First-principles data

Compound & Space group & Theory & Result \\
\hline
Rh & No. 225 & DFT (PBEsol) & cell volume V 54.02 Å³; number of atoms in the cell 4 \\
Zn$_2$Ni$_{11}$O$_{13}$ & No. 71 & r²SCAN+U & cell volume V 480.5 Å³; number of formula units Z 2 \\
ordered AlAs$_{0.75}$P$_{0.25}$ & No. 215 & GFN1-xTB (tight binding) & cell volume V (8 atoms) 172.4 Å³ \\
Hf$_3$FeCo$_8$ & No. 160 & r2SCAN meta-GGA & cell volume V (hexagonal axes, 36 atoms) 473.0 Å³; volume per atom 13.14 Å³ \\
CaRhIn & No. 62 & r2SCAN meta-GGA & cell volume V 261.5 Å³; number of atoms in the cell 12 \\
NaBrO₃ (sodium bromate) & P2₁3, No. 198 & r²SCAN+rVV10 & cell volume V (20 atoms) 289.0 Å³ \\
MgSnO2 & P3m1 & DFT (PBEsol) & cell volume V (Z = 3) 175.2 Å³; volume per atom 14.60 Å³ \\
Zr$_3$Ru & No. 123 & r2SCAN meta-GGA & cell volume V (Z = 1) 80.52 Å³ \\
Li$_2$MgTl & No. 225 & r2SCAN meta-GGA & cell volume V 301.4 Å³; number of formula units Z 4 \\
Cs2Na2HgSe2 & P3m1 & r2SCAN meta-GGA & cell volume V (7 atoms) 283.5 Å³ \\
MgZn$_2$Te$_3$ & No. 8 & HSE06 hybrid DFT & cell volume V (Z = 4) 732.7 Å³ \\
paramontroseite VO2 & Pnma & r2SCAN meta-GGA & cell volume V 126.6 Å³; number of formula units Z 4 \\